DFT results

## cubic Hf₃N₄, Sb_{Hf}, 1 in 12
SevenNet-l3i5 (machine-learned potential) results
substitution energy: 6.26 eV

## SrMn₂AsP in #107, at 300 K
DFT-r2SCAN results
lattice thermal conductivity within one 100 nm grain (a): 3.6 W/(m K)
lattice thermal conductivity within one 100 nm grain (b): 3.6 W/(m K)
lattice thermal conductivity within one 100 nm grain (c): 1.3 W/(m K)

## Cu₄In₃AlSe₈ in #1
DFT-r2SCAN results
electrons per atom (filled shells, Se 4p): 4.7
band centre from the valence band top (filled shells, Se 4p): -3.73 eV

## SnGe₆S₃Te₄ in #8
PET-MAD-S 1.6 (machine-learned potential) results
remark: doubtful: it relaxed to a cell whose proportions differ from the given one's by over 8%
lowest optical phonon at the zone centre (negative if imaginary): 29.87 cm⁻¹